When HfTi$_{3}$Bi$_{2}$As$_{2}$ in P3m1, No. 156 is calculated with r2SCAN meta-GGA, the states at the Fermi level per eV per atom of its element (Hf 5d) is 0.46, the states at the Fermi level per eV per atom of its element (Ti 3d) is 0.72, the states at the Fermi level per eV per atom of its element (Bi 6s) is 0.006, the states at the Fermi level per eV per atom of its element (Bi 6p) is 0.048, the states at the Fermi level per eV per atom of its element (As 4s) is 0.001 and the states at the Fermi level per eV per atom of its element (As 4p) is 0.022.
When TiTaWIr in F$\bar{4}$3m, No. 216 is calculated with r2SCAN meta-GGA, the states at the Fermi level per eV per atom of its element (Ti 3d) is 0.17, the states at the Fermi level per eV per atom of its element (Ta 5d) is 0.15, the states at the Fermi level per eV per atom of its element (W 5d) is 0.16 and the states at the Fermi level per eV per atom of its element (Ir 5d) is 0.093.
When HfBi in Cmcm is calculated with r2SCAN meta-GGA, the states at the Fermi level per eV per atom of its element (Hf 5d) is 0.77, the states at the Fermi level per eV per atom of its element (Bi 6s) is 0.011 and the states at the Fermi level per eV per atom of its element (Bi 6p) is 0.16.
We ran r2SCAN meta-GGA on HoAl$_{3}$ in Pm$\bar{3}$m, No. 221 and found that its states at the Fermi level per eV per atom of its element (Ho 5d) is 0.42 and its states at the Fermi level per eV per atom of its element (Al 3p) is 0.17.
We ran r2SCAN meta-GGA on Y8CoIr2 in C2/m and found that its states at the Fermi level per eV per atom of its element (Y 4d) is 0.90, its states at the Fermi level per eV per atom of its element (Co 3d) is 0.28 and its states at the Fermi level per eV per atom of its element (Ir 5d) is 0.17.
We ran r2SCAN meta-GGA on CaY$_{3}$Co in Pm$\bar{3}$m, No. 221 and found that its states at the Fermi level per eV per atom of its element (Ca 3d) is 0.89, its states at the Fermi level per eV per atom of its element (Y 4d) is 1.28 and its states at the Fermi level per eV per atom of its element (Co 3d) is 0.46.
When Ti$_{2}$Co$_{4}$Ga$_{3}$ in P$\bar{3}$m1, No. 164 is calculated with r2SCAN meta-GGA, the states at the Fermi level per eV per atom of its element (Ti 3d) is 0.60, the states at the Fermi level per eV per atom of its element (Co 3d) is 0.32, the states at the Fermi level per eV per atom of its element (Ga 4s) is 0.018 and the states at the Fermi level per eV per atom of its element (Ga 4p) is 0.13.
When Ni$_{3}$PdGa$_{3}$Al in R3, No. 146 is calculated with r2SCAN meta-GGA, the states at the Fermi level per eV per atom of its element (Ni 3d) is 0.37, the states at the Fermi level per eV per atom of its element (Pd 4d) is 0.14, the states at the Fermi level per eV per atom of its element (Ga 4s) is 0.042, the states at the Fermi level per eV per atom of its element (Ga 4p) is 0.21 and the states at the Fermi level per eV per atom of its element (Al 3p) is 0.18.
We ran r2SCAN meta-GGA on Pd$_{5}$InSn in P4/mmm, No. 123 and found that its states at the Fermi level per eV per atom of its element (Pd 4d) is 0.16, its states at the Fermi level per eV per atom of its element (In 5s) is 0.14, its states at the Fermi level per eV per atom of its element (In 5p) is 0.18, its states at the Fermi level per eV per atom of its element (Sn 5s) is 0.044 and its states at the Fermi level per eV per atom of its element (Sn 5p) is 0.40.
We ran r2SCAN meta-GGA on Ti2Nb2Mo3 in C2/m and found that its states at the Fermi level per eV per atom of its element (Ti 3d) is 1.00, its states at the Fermi level per eV per atom of its element (Nb 4d) is 0.78 and its states at the Fermi level per eV per atom of its element (Mo 4d) is 0.70.
When Sc$_{5}$MgAg$_{4}$ in P4/mmm, No. 123 is calculated with r2SCAN meta-GGA, the states at the Fermi level per eV per atom of its element (Sc 3d) is 1.11 and the states at the Fermi level per eV per atom of its element (Ag 4d) is 0.076.
We ran r2SCAN meta-GGA on La$_{2}$Cu$_{3}$InGa$_{4}$ in P$\bar{4}$m2, No. 115 and found that its states at the Fermi level per eV per atom of its element (Ga 4p) is 0.34.
We ran r2SCAN meta-GGA on BaPt$_{3}$In$_{2}$ in P6/mmm, No. 191 and found that its states at the Fermi level per eV per atom of its element (Ba 5d) is 0.19, its states at the Fermi level per eV per atom of its element (Pt 5d) is 0.18, its states at the Fermi level per eV per atom of its element (In 5s) is 0.062 and its states at the Fermi level per eV per atom of its element (In 5p) is 0.27.
When Ti$_{10}$CoAs$_{5}$ in I422, No. 97 is calculated with r2SCAN meta-GGA, the states at the Fermi level per eV per atom of its element (Ti 3d) is 0.89, the states at the Fermi level per eV per atom of its element (Co 3d) is 0.77, the states at the Fermi level per eV per atom of its element (As 4s) is 0.007 and the states at the Fermi level per eV per atom of its element (As 4p) is 0.050.
We ran r2SCAN meta-GGA on Sc$_{6}$AsSe$_{3}$S$_{2}$ in C2/m, No. 12 and found that its states at the Fermi level per eV per atom of its element (Sc 3d) is 0.81, its states at the Fermi level per eV per atom of its element (As 4s) is 0.006, its states at the Fermi level per eV per atom of its element (As 4p) is 0.068, its states at the Fermi level per eV per atom of its element (Se 4p) is 0.069 and its states at the Fermi level per eV per atom of its element (S 3p) is 0.031.
When Cu$_{2}$SnS$_{3}$ in Imm2, No. 44 is calculated with r2SCAN meta-GGA, the states at the Fermi level per eV per atom of its element (Cu 3d) is 0.019, the states at the Fermi level per eV per atom of its element (Sn 5s) is 0.002, the states at the Fermi level per eV per atom of its element (Sn 5p) is 0.001 and the states at the Fermi level per eV per atom of its element (S 3p) is 0.013.
We ran r2SCAN meta-GGA on Ca2RhPd3As4 in P-4m2 and found that its states at the Fermi level per eV per atom of its element (Ca 3d) is 0.33, its states at the Fermi level per eV per atom of its element (Rh 4d) is 1.38, its states at the Fermi level per eV per atom of its element (Pd 4d) is 0.34, its states at the Fermi level per eV per atom of its element (As 4s) is 0.053 and its states at the Fermi level per eV per atom of its element (As 4p) is 0.50.
We ran r2SCAN meta-GGA on MnGeOS in P4/nmm, No. 129 and found that its states at the Fermi level per eV per atom of its element (Mn 3d) is 0.20, its states at the Fermi level per eV per atom of its element (Ge 4s) is 0.013, its states at the Fermi level per eV per atom of its element (Ge 4p) is 0.99, its states at the Fermi level per eV per atom of its element (O 2p) is 0.13 and its states at the Fermi level per eV per atom of its element (S 3p) is 0.046.
When Ga$_{2}$GeSb in I$\bar{4}$2d, No. 122 is calculated with r2SCAN+rVV10, the states at the Fermi level per eV per atom of its element (Ga 4s) is 0.017, the states at the Fermi level per eV per atom of its element (Ga 4p) is 0.31, the states at the Fermi level per eV per atom of its element (Ge 4s) is 0.009, the states at the Fermi level per eV per atom of its element (Ge 4p) is 0.67, the states at the Fermi level per eV per atom of its element (Sb 5s) is 0.009 and the states at the Fermi level per eV per atom of its element (Sb 5p) is 0.54.
We ran r2SCAN meta-GGA on Sr2YSnO6 (strontium yttrium tin oxide) in P2_1/c, no. 14 and found that its states at the Fermi level per eV per atom of its element (Sr 4d) is 0.056, its states at the Fermi level per eV per atom of its element (Y 4d) is 0.029, its states at the Fermi level per eV per atom of its element (Sn 5s) is 0.001, its states at the Fermi level per eV per atom of its element (Sn 5p) is 0.006 and its states at the Fermi level per eV per atom of its element (O 2p) is 0.85.
We ran r2SCAN meta-GGA on Y$_{5}$MgRu$_{4}$ in P4/mmm, No. 123 and found that its states at the Fermi level per eV per atom of its element (Y 4d) is 0.46 and its states at the Fermi level per eV per atom of its element (Ru 4d) is 0.46.
When CaScHf2N4 in Imma is calculated with r2SCAN meta-GGA, the states at the Fermi level per eV per atom of its element (Ca 3d) is 0.11, the states at the Fermi level per eV per atom of its element (Sc 3d) is 0.34, the states at the Fermi level per eV per atom of its element (Hf 5d) is 0.24 and the states at the Fermi level per eV per atom of its element (N 2p) is 0.051.
We ran r2SCAN meta-GGA on Ba2Au3Ga4Bi in P-4m2 and found that its states at the Fermi level per eV per atom of its element (Ba 5d) is 0.42, its states at the Fermi level per eV per atom of its element (Au 5d) is 0.075, its states at the Fermi level per eV per atom of its element (Ga 4s) is 0.038, its states at the Fermi level per eV per atom of its element (Ga 4p) is 0.39, its states at the Fermi level per eV per atom of its element (Bi 6s) is 0.019 and its states at the Fermi level per eV per atom of its element (Bi 6p) is 0.21.
We ran r2SCAN meta-GGA on Pd$_{4}$Pt$_{5}$Ag$_{2}$ in C2/m, No. 12 and found that its states at the Fermi level per eV per atom of its element (Pd 4d) is 1.22, its states at the Fermi level per eV per atom of its element (Pt 5d) is 1.28 and its states at the Fermi level per eV per atom of its element (Ag 4d) is 0.12.